Computed values

At the r2SCAN+rVV10 level, In substituting for Pb (site 1 of 2) in Pb3SnO6 [R-3] (8.33% In) (remark: doubtful: the moment doesn't fit the electron count, so bands are partly filled on this k-mesh) shows a net magnetic moment of the simulation cell (spin only) of 0.880 μB and a maximum atom-resolved spin moment of 0.042 μB. At the r2SCAN+D3(BJ) level, a neutral N vacancy in LaHfNO2 [I212121] (30-atom cell) shows a net magnetic moment of the simulation cell (spin only) of 1 μB and a maximum atom-resolved spin moment of 0.096 μB. At the DFT-PBEsol level, the neutral selenium vacancy in RbFeSe2 [No. 15] (32-atom cell) shows a net magnetic moment of the simulation cell (spin only) of 0.000 μB and a maximum atom-resolved spin moment of 2.786 μB. At the BEEF-vdW level, tin substituting for manganese in Ca3MnNiO6 [No. 167] (1 in 4) (remark: not the ground state) shows a net magnetic moment of the simulation cell (spin only) of 17 μB and a maximum atom-resolved spin moment of 2.691 μB.